Crystal	Space group	System	Theory	Remark	Result
purple plague (AuAl<sub>2</sub>)	Fm-3m	(110)-oriented surface, outermost layer half a layer of AuAl<sub>2</sub>, subsurface AuAl<sub>2</sub>	r2SCAN	-	work function 4.43 eV
full-Heusler Pd<sub>2</sub>SbY	-	-	HSE06 + spin-orbit coupling	-	undoped conductivity over relaxation time (300 K) 190 ×10¹⁸ per Ω m s; undoped conductivity over relaxation time (600 K) 190 ×10¹⁸ per Ω m s; undoped conductivity over relaxation time (900 K) 190 ×10¹⁸ per Ω m s
Cu<sub>2</sub>O<sub>14</sub>Sr<sub>9</sub>Zn<sub>4</sub>	C2/m	-	r2SCAN	-	energy above hull 2 meV/atom; cohesive energy 4.77 eV/atom; density 5.21 g/cm³
CrGa<sub>2</sub>Hf	Pnma	-	r2SCAN	-	mean Bader basin volume (Hf) 15.5 Å³; mean Bader basin volume (Cr) 12.9 Å³; mean Bader basin volume (Ga) 18.6 Å³
m-hafnium oxide	-	Ba-La pair (Ba<sub>Hf</sub>–La<sub>Hf</sub>)	HSE06	the host may rearrange around Ba_Hf–La_Hf(-1)	metastable transition level above valence band (-1/-2) 1.84 eV; metastable transition level below conduction band (-1/-2) 3.85 eV
Sb<sub>2</sub>SnSr	I4/mcm	-	HSE06	-	calculated band gap with spin-orbit coupling 0.00 eV
LaMg<sub>3</sub>(111) [Fm-3m] contact on RuAl<sub>2</sub>(001) [Fddd]	-	-	r²SCAN+rVV10 with HSE06 band edges	this method failed a lab check: a barrier's change between two metals on one substrate	electron barrier 0.85 eV; hole barrier -0.26 eV
Cl<sub>4</sub>I<sub>2</sub>NpRb<sub>2</sub>	I4/mmm	-	r²SCAN+U	-	field gradient Vzz (Rb) 1.28 ×10²¹ V/m²; field gradient's asymmetry (Rb) 0.00; quadrupole coupling size (Rb) 4.13 MHz; highest NQR line (Rb) 2.07 MHz; field gradient Vzz (I) 12.3 ×10²¹ V/m²; field gradient's asymmetry (I) 0.00